Computed values

formula  space group  functional  hole deformation potential [eV]
MgHgZn2Se4  I-42m  strained cells' levels (r2SCAN, without spin-orbit coupling)  1.3
CaMgGeO4 olivine  -  strained cells' levels (r2SCAN, without spin-orbit coupling)  1.7
beta-silver gallium oxide  -  strained cells' levels (r2SCAN, without spin-orbit coupling)  3.1
Cu2InGaTeS3  P1  strained cells' levels (r2SCAN, without spin-orbit coupling)  1.8